r2SCAN run on RbLi4Cu3F12 [Im-3] finished: unscreened plasma energy of free electrons = 0.18 eV, interband onset = 3.22 eV, sunlight absorbed by an opaque piece = 93 %, daylight through a 10 nm film = 94 %, mean interband ε2 from 800 to 2500 nm = 0.08
r2SCAN run on Sr2RuPdN [P4/mmm] finished: unscreened plasma energy of free electrons = 4.61 eV, least unscreened plasma energy over polarisations = 3.48 eV, lowest plasmon = 8.76 eV, plasmonic quality −ε1/ε2 at 633 nm = 0.50, sunlight absorbed by an opaque piece = 40 %, daylight through a 10 nm film = 45 %
r2SCAN run on YbPtSb [F-43m] finished: unscreened plasma energy of free electrons = 2.64 eV, lowest plasmon = 14.08 eV, sunlight absorbed by an opaque piece = 60 %, daylight through a 10 nm film = 38 %, mean interband ε2 from 800 to 2500 nm = 9.6
r2SCAN run on La2PdAl4Ge2 [I4/mmm] finished: unscreened plasma energy of free electrons = 3.67 eV, least unscreened plasma energy over polarisations = 1.96 eV, lowest plasmon = 14.40 eV, sunlight absorbed by an opaque piece = 49 %, daylight through a 10 nm film = 28 %, width of hyperbolic range = 0.12 eV
r2SCAN run on La8AgZn2 [C2/m] finished: unscreened plasma energy of free electrons = 2.40 eV, least unscreened plasma energy over polarisations = 2.16 eV, lowest plasmon = 10.60 eV, plasmonic quality −ε1/ε2 at 633 nm = 0.56, sunlight absorbed by an opaque piece = 32 %, daylight through a 10 nm film = 21 %
r2SCAN run on Pd9ZnAl2 [P4/mmm] finished: unscreened plasma energy of free electrons = 5.31 eV, least unscreened plasma energy over polarisations = 5.06 eV, plasmonic quality −ε1/ε2 at 633 nm = 0.08, sunlight absorbed by an opaque piece = 35 %, daylight through a 10 nm film = 17 %, width of hyperbolic range = 0.00 eV
r2SCAN run on CsPd2Hg [R-3m] finished: unscreened plasma energy of free electrons = 4.76 eV, least unscreened plasma energy over polarisations = 1.64 eV, lowest plasmon = 5.37 eV, plasmonic quality −ε1/ε2 at 633 nm = 0.10, sunlight absorbed by an opaque piece = 51 %, daylight through a 10 nm film = 52 %
r2SCAN run on LaMg2Ag2In2 [R-3m] finished: unscreened plasma energy of free electrons = 4.73 eV, least unscreened plasma energy over polarisations = 3.92 eV, lowest plasmon = 11.13 eV, sunlight absorbed by an opaque piece = 41 %, daylight through a 10 nm film = 27 %, width of hyperbolic range = 0.00 eV
r2SCAN run on ZrNi4B4 [P42/nmc] finished: unscreened plasma energy of free electrons = 4.02 eV, least unscreened plasma energy over polarisations = 3.58 eV, lowest plasmon = 20.74 eV, plasmonic quality −ε1/ε2 at 633 nm = 0.03, sunlight absorbed by an opaque piece = 44 %, daylight through a 10 nm film = 27 %
r2SCAN run on Ba2PtAg [Amm2] finished: unscreened plasma energy of free electrons = 3.69 eV, least unscreened plasma energy over polarisations = 3.23 eV, lowest plasmon = 5.90 eV, plasmonic quality −ε1/ε2 at 633 nm = 0.02, sunlight absorbed by an opaque piece = 55 %, daylight through a 10 nm film = 42 %
r2SCAN run on Ag8Zn3Ga2 [C2/m] finished: unscreened plasma energy of free electrons = 5.26 eV, least unscreened plasma energy over polarisations = 4.97 eV, plasmonic quality −ε1/ε2 at 633 nm = 0.77, sunlight absorbed by an opaque piece = 26 %, daylight through a 10 nm film = 23 %, width of hyperbolic range = 0.00 eV
r2SCAN run on Zr7Rh3 [P63mc] finished: unscreened plasma energy of free electrons = 1.83 eV, least unscreened plasma energy over polarisations = 1.61 eV, lowest plasmon = 15.45 eV, plasmonic quality −ε1/ε2 at 633 nm = 0.15, sunlight absorbed by an opaque piece = 39 %, daylight through a 10 nm film = 22 %
r2SCAN run on Ti9Zn2Al [P4/mmm] finished: unscreened plasma energy of free electrons = 2.63 eV, lowest plasmon = 15.84 eV, plasmonic quality −ε1/ε2 at 633 nm = 0.18, sunlight absorbed by an opaque piece = 39 %, daylight through a 10 nm film = 24 %, width of hyperbolic range = 0.00 eV
r2SCAN run on Sr5Ag3 [I4/mcm] finished: unscreened plasma energy of free electrons = 2.41 eV, least unscreened plasma energy over polarisations = 2.27 eV, lowest plasmon = 4.46 eV, width of clear window above plasmon = 0.00 eV, plasmonic quality −ε1/ε2 at 633 nm = 1.2, sunlight absorbed by an opaque piece = 31 %
r2SCAN run on BaLaCuSi3 [Fmmm] finished: unscreened plasma energy of free electrons = 2.57 eV, least unscreened plasma energy over polarisations = 1.96 eV, lowest plasmon = 12.22 eV, sunlight absorbed by an opaque piece = 55 %, daylight through a 10 nm film = 28 %, width of hyperbolic range = 0.00 eV
r2SCAN run on La2CuCdAs2O2 [P-4m2] finished: unscreened plasma energy of free electrons = 2.47 eV, least unscreened plasma energy over polarisations = 0.57 eV, lowest plasmon = 1.35 eV, width of clear window above plasmon = 0.92 eV, sunlight absorbed by an opaque piece = 67 %, daylight through a 10 nm film = 78 %
r2SCAN run on MgHfCo2 [P4/mmm] finished: unscreened plasma energy of free electrons = 2.79 eV, lowest plasmon = 14.60 eV, sunlight absorbed by an opaque piece = 44 %, daylight through a 10 nm film = 22 %, mean interband ε2 from 800 to 2500 nm = 36
r2SCAN run on SrAu5In2 [Immm] finished: unscreened plasma energy of free electrons = 5.32 eV, least unscreened plasma energy over polarisations = 4.84 eV, lowest plasmon = 9.56 eV, plasmonic quality −ε1/ε2 at 633 nm = 0.74, sunlight absorbed by an opaque piece = 28 %, daylight through a 10 nm film = 26 %
r2SCAN run on La2Ir3ZnP4 [P-4m2] finished: unscreened plasma energy of free electrons = 4.17 eV, least unscreened plasma energy over polarisations = 2.86 eV, lowest plasmon = 16.79 eV, sunlight absorbed by an opaque piece = 50 %, daylight through a 10 nm film = 36 %, width of hyperbolic range = 0.00 eV
r2SCAN run on Ca8ZnGa2 [C2/m] finished: unscreened plasma energy of free electrons = 1.84 eV, least unscreened plasma energy over polarisations = 1.29 eV, lowest plasmon = 10.41 eV, plasmonic quality −ε1/ε2 at 633 nm = 0.47, sunlight absorbed by an opaque piece = 41 %, daylight through a 10 nm film = 35 %
r2SCAN run on AuSc4SeS2 [P2/m] finished: unscreened plasma energy of free electrons = 3.28 eV, least unscreened plasma energy over polarisations = 2.74 eV, lowest plasmon = 17.22 eV, plasmonic quality −ε1/ε2 at 633 nm = 0.25, sunlight absorbed by an opaque piece = 47 %, daylight through a 10 nm film = 41 %
r2SCAN run on Sc6BiP2Se3 [C2/m] finished: unscreened plasma energy of free electrons = 2.77 eV, least unscreened plasma energy over polarisations = 2.00 eV, lowest plasmon = 17.56 eV, sunlight absorbed by an opaque piece = 59 %, daylight through a 10 nm film = 47 %, width of hyperbolic range = 0.09 eV
r2SCAN run on Ag8ZnGa2 [C2/m] finished: unscreened plasma energy of free electrons = 7.04 eV, least unscreened plasma energy over polarisations = 6.66 eV, plasmonic quality −ε1/ε2 at 633 nm = 1.5, sunlight absorbed by an opaque piece = 19 %, daylight through a 10 nm film = 29 %, width of hyperbolic range = 0.00 eV
r2SCAN run on LaRh3SiB [Cmcm] finished: unscreened plasma energy of free electrons = 2.52 eV, least unscreened plasma energy over polarisations = 2.03 eV, lowest plasmon = 12.81 eV, sunlight absorbed by an opaque piece = 49 %, daylight through a 10 nm film = 26 %, width of hyperbolic range = 0.00 eV
r2SCAN run on Au8In3Ge2 [C2/m] finished: unscreened plasma energy of free electrons = 4.92 eV, least unscreened plasma energy over polarisations = 4.68 eV, lowest plasmon = 10.82 eV, plasmonic quality −ε1/ε2 at 633 nm = 0.86, sunlight absorbed by an opaque piece = 26 %, daylight through a 10 nm film = 21 %
r2SCAN run on HfZnAl4 [Cmmm] finished: unscreened plasma energy of free electrons = 4.98 eV, least unscreened plasma energy over polarisations = 4.24 eV, lowest plasmon = 16.24 eV, plasmonic quality −ε1/ε2 at 633 nm = 0.06, sunlight absorbed by an opaque piece = 34 %, daylight through a 10 nm film = 9 %
r2SCAN run on Sc3Rh2Pd [P4/mmm] finished: unscreened plasma energy of free electrons = 4.99 eV, least unscreened plasma energy over polarisations = 4.06 eV, lowest plasmon = 11.08 eV, plasmonic quality −ε1/ε2 at 633 nm = 0.47, sunlight absorbed by an opaque piece = 40 %, daylight through a 10 nm film = 47 %
r2SCAN run on Sc5Mg2Pd2Ag [P4/mbm] finished: unscreened plasma energy of free electrons = 2.82 eV, least unscreened plasma energy over polarisations = 2.33 eV, lowest plasmon = 11.61 eV, plasmonic quality −ε1/ε2 at 633 nm = 0.27, sunlight absorbed by an opaque piece = 41 %, daylight through a 10 nm film = 32 %
r2SCAN run on La2PtZn7 [P-4m2] finished: unscreened plasma energy of free electrons = 4.29 eV, least unscreened plasma energy over polarisations = 3.30 eV, lowest plasmon = 12.54 eV, plasmonic quality −ε1/ε2 at 633 nm = 0.67, sunlight absorbed by an opaque piece = 33 %, daylight through a 10 nm film = 29 %
r2SCAN run on Sr3Ge3Si [C2/m] finished: unscreened plasma energy of free electrons = 2.35 eV, least unscreened plasma energy over polarisations = 1.17 eV, lowest plasmon = 12.52 eV, sunlight absorbed by an opaque piece = 54 %, daylight through a 10 nm film = 32 %, width of hyperbolic range = 0.00 eV
r2SCAN run on La3Ni [Pnma] finished: unscreened plasma energy of free electrons = 2.26 eV, least unscreened plasma energy over polarisations = 2.16 eV, lowest plasmon = 10.39 eV, plasmonic quality −ε1/ε2 at 633 nm = 0.37, sunlight absorbed by an opaque piece = 34 %, daylight through a 10 nm film = 21 %
r2SCAN run on Mg2PdGa [P63/mmc] finished: unscreened plasma energy of free electrons = 5.94 eV, least unscreened plasma energy over polarisations = 3.49 eV, lowest plasmon = 14.13 eV, plasmonic quality −ε1/ε2 at 633 nm = 0.16, sunlight absorbed by an opaque piece = 36 %, daylight through a 10 nm film = 26 %